First-principles data

According to r²SCAN+D3(BJ), γ-gallium selenide (R3m, No. 160) (+1.6% uniaxial strain along [11-20]) has a lowest optical-branch frequency at the BZ center (negative for an imaginary mode) of 58.95 1/cm.
According to r²SCAN with HSE06 band edges, a Ge vacancy in Cu2HgGeSe2S2 (C2, No. 5) has an ε(2+/0) − E_v of 0.27 eV and an E_c − ε(2+/0) of 0.49 eV.
According to r²SCAN+rVV10, monolayer WSe2 on Pd(100) has an unrelaxed separation energy per unit area of 1.280 J m⁻², a sheet-to-surface distance of 2.352 Å, a contact work function of 5.172 eV and a change in E_vac after adding the 2D layer of -0.628 eV.
According to PET-OMAD-S (machine-learned potential), VMoN2 (Pmm2, No. 25) has a mixing energy relative to MoN and VN in the P-6m2 structure of -36.55 meV atom⁻¹.
At the r2SCAN level, InGa5As5Sb (P3m1) shows a ΔH_f of -0.36 eV atom⁻¹.
At the HSE06 level, Ge3S2Se (P2_1/m, No. 11) shows a calculated largest energy gap near the Fermi level of 0.897 eV and a calculated electronic gap between occupied and empty levels of 0.897 eV.
At the r2SCAN level, CaIr2P2 (I4/mmm, No. 139) shows a ΔH_f of -0.85 eV atom⁻¹.
At the r2SCAN level, PdAsSe (P2_13, No. 198) shows an electron occupation of the 4d subshell per palladium atom of 9.0, a normalized first moment of the occupied Pd 4d projected density of states about E_F of -3.76 eV, an electron occupation of the 4s subshell per arsenic atom of 1.8, a normalized first moment of the occupied As 4s projected density of states about E_F of -11.06 eV, an electron occupation of the 4p subshell per arsenic atom of 3.2 and a normalized first moment of the occupied As 4p projected density of states about E_F of -3.97 eV.